Simulation summary

crystal; symmetry; functional; remark; energy relative to the Fmmm phase [meV per atom]
FeCr2; P-3m1, No. 164; LDA (VWN); doubtful: it includes the strain energy of another functional's geometry; 48.90